Crystal	Symmetry	System	Functional	Result
orthorhombic barium strontium aluminum oxide (BaSrAl4O8)	Imm2	at 300 K	r²SCAN	upper cut-off frequency enclosing 50% of the integrated spectral thermal conductivity κ(ω) 65 1/cm; upper cut-off frequency enclosing 90% of the integrated spectral thermal conductivity κ(ω) 392 1/cm
rhombohedral barium strontium antimonide (Ba8SrSb6)	R-3	-	r2SCAN+rVV10	electron effective mass 0.41 mₑ
trigonal scandium indium aluminum nitride (Sc2InAl3N6)	P3m1	on the lattice of Sc2GaAl3N6	r²SCAN	average nearest-neighbor distance ⟨dNN⟩ 2.090 Å; average distance from the In site to its 6 nearest neighbors 2.228 Å
monoclinic magnesium vanadium oxide (MgVO2)	C2/m	-1% uniaxial strain along [100]	GGA-PBEsol	highest Γ-point phonon frequency of the simulation cell 571.2 1/cm; largest local magnetic moment (spin contribution) 2.134 μB; strain energy 0.821 meV per atom; tension-positive uniaxial stress -2.571 GPa